{"compound": "Zr5CoZn4", "space_group": "#123", "method": "r2SCAN + spin-orbit coupling", "spin magnetization [T]": 0.09}
{"compound": "CaPt12Zn3", "space_group": "#229", "system": "(110) facet", "method": "r2SCAN meta-GGA", "surface energy γ [J m-2]": 1.7}
{"compound": "Cs2NaTiF6", "space_group": "#12", "method": "r2SCAN+U", "net magnetization [μB/atom]": 0.1}
{"compound": "NiCo5Te8", "space_group": "F-43m", "method": "r2SCAN meta-GGA", "first-neighbor distance r(Ni–Te) [angstrom]": 2.47, "first-neighbor distance r(Co–Te) [angstrom]": 2.48}